A15 V3Au [Pm-3n]
functional: r2SCAN
density: 9.97 g cm⁻³

glassy ZrO2–SiO2 (71 mol% ZrO2, 29 mol% SiO2)
functional: r2SCAN+rVV10
remark: a learned potential made the glass
density: 4.480 g cm⁻³
Young's modulus of elasticity: 99.5 GPa
mean number of nearest neighbours around a cation: 5.64
mean bond distance: 2.028 Å
formation energy per atom (E_form): -3.42 eV per atom

Mo3B [Cmcm]
functional: r2SCAN
density: 9.43 g cm⁻³
E_compound − E_competing phases: 79 meV per atom
E_coh per atom: 5.95 eV per atom
DOS at EF: 0.63 per eV per atom

U2SbTe [P4/mmm]
functional: r2SCAN
density: 9.35 g cm⁻³
E_compound − E_competing phases: 9 meV per atom
E_coh per atom: 4.79 eV per atom
DOS at EF: 0.62 per eV per atom